crystal  symmetry  functional  avg. NN distance at the In site (4 neighbors) [Å]
GeIn<sub>2</sub>MgN<sub>4</sub>  Pm  r2SCAN  2.134
Zr4Co4AlIn  C2/m  r2SCAN  2.621